First-principles data

According to PBE, MnFePt (P3m1) (remark: not the ground state) has a net magnetic moment of 6.76 μB per formula unit.
According to r2SCAN, GdYTi3N5 (R3m, rhombohedral) (remark: the magnetic order is undecided) has a net magnetic moment of 0.00 μB per formula unit.
According to PBE, Rb2NaGdF6 (Fm-3m) has a net magnetic moment of 7.0 μB per formula unit.
At the r²SCAN+rVV10 level, YScS3 (R3c) shows a net magnetic moment of 0.00 μB per formula unit.
At the LAK level, FeTaO4 (Cmmm) (remark: not the ground state) shows a net magnetic moment of 5.00 μB per formula unit.
According to r²SCAN+rVV10, Li2PdCl4 (C2/m, monoclinic) has a net magnetic moment of 0.00 μB per formula unit.
According to r²SCAN+rVV10, TiOTe (P4/nmm, tetragonal) has a net magnetic moment of 0.00 μB per formula unit.
At the PBE level, SrSm (R-3m, rhombohedral) (remark: another spin order may be lower) shows a net magnetic moment of 6.55 μB per formula unit.